Simulation summary

At the PBE level, cubic As₄B₃Ga (space group P4̄3m) shows a volume of the conventional unit cell of 129.6 Å³, a number of formula units Z of 1 and a volume per atom of 16.20 Å³. At the HSE06 level, monoclinic Li₂N₉Sc₃Ti₄ (space group C2/m) shows a cell volume V of 357.1 Å³ and a number of atoms in the cell of 36. At the AM05 level, AuIn2 (space group Fm-3m) shows a cell volume V of 279.7 Å³ and a number of formula units Z of 4. According to PET-MAD-S 1.6 (machine-learned potential), cubic perovskite O₃SrTa has a volume of the conventional unit cell of 65.23 Å³, a number of formula units Z of 1 and a volume per atom of 13.05 Å³. According to r2SCAN, tetragonal Al₈CuY₂ (space group P4/mmm) has a unit cell volume (11 atoms) of 200.8 Å³. According to r2SCAN, monoclinic Cs₂Se₃SnTeZn (space group Cm) has a volume of the unit cell (16 atoms) of 551.6 Å³. According to r2SCAN+D4, Cu2IBr (space group Pnma) has a cell volume of 391.0 Å³, a number of formula units Z of 4 and a volume per atom of 24.44 Å³. According to MACE-MPA-0 (machine-learned potential), tetragonal C₅Hf₂Ta₃ (space group I4/mmm) has a unit cell volume (Z = 2) of 232.9 Å³ and a volume per atom of 11.64 Å³. According to PBEsol, rhombohedral Au₄CdGeLa₂ (space group R3̄m) has a cell volume (hexagonal axes, Z = 3) of 531.0 Å³ and a volume per atom of 22.13 Å³. At the MACE-MPA-0 (machine-learned potential) level, cubic AgF₆K₂Mn (space group Fm3̄m) shows a cell volume V (40 atoms) of 660.2 Å³ and a volume per atom of 16.50 Å³. At the PBEsol level, trigonal O₆RuSrTe (space group P312) shows a cell volume V of 127.1 Å³ and a number of atoms in the cell of 9. According to PBE+D3, NaV2O4 (space group C2/c) has a cell volume V (28 atoms) of 318.6 Å³. At the PET-MAD-S 1.6+D3(BJ) (machine-learned potential) level, monoclinic In₂SSe (space group Pm) shows a unit-cell volume of 221.7 Å³ and a number of atoms in the cell of 8. At the SevenNet-l3i5 (machine-learned potential) level, orthorhombic yttrium oxyorthogermanate (space group Cmc2₁) shows a cell volume of 448.3 Å³ and a number of formula units Z of 4. According to r2SCAN, BaAgScTe3 (space group Cmcm) has a unit-cell volume (24 atoms) of 743.8 Å³. At the r2SCAN+D3(BJ) level, orthorhombic BiCuZn (space group Cmcm) shows a volume of the unit cell of 238.1 Å³ and a number of formula units Z of 4.